Calculated properties

Task: estimate the SevenNet-0 (machine-learned potential) result for Sn2Zn2Se3Te (P4/mmm).
Answer: cell volume V 197.6 Å³ and number of formula units Z 1

Task: estimate the GGA-PBEsol result for monoclinic NaAlSe2S (Cm) (remark: doubtful: it relaxed to a cell whose proportions differ from the given one's by over 8%).
Answer: cell volume V (10 atoms) 230.9 Å³

Task: estimate the MACE-MPA-0 (machine-learned potential) result for trigonal MgGeNP (P3m1).
Answer: cell volume V 66.99 Å³, number of formula units Z 1 and volume per atom 16.75 Å³

Task: estimate the optPBE-vdW result for monoclinic SnMoTe4 (Cm).
Answer: cell volume V 360.9 Å³ and number of atoms in the cell 12

Task: estimate the r²SCAN result for monoclinic CsAuHg (P2_1/c).
Answer: cell volume V 844.3 Å³ and number of formula units Z 8

Q: What does SevenNet-l3i5 (machine-learned potential) give for TaVO4 (Cmmm)?
A: The cell volume V is 138.4 Å³ and the number of atoms in the cell is 12.

Task: estimate the SevenNet-l3i5 (machine-learned potential) result for monoclinic Co4Pd2PtMn2 (C2/m).
Answer: cell volume V (18 atoms) 236.4 Å³

Q: What does MS0 give for cubic FeIn4 (Im-3m)?
A: The cell volume V (10 atoms) is 222.9 Å³.